Formula	Symmetry	Method	Result
Bi2WO6	Pca21	BEEF-vdW	unit cell volume 536.4 Å³; number of formula units Z 4
bismuth oxychloride	P4/ncc	r²SCAN+rVV10	unit cell volume 1247 Å³; number of formula units Z 20; volume per atom 20.78 Å³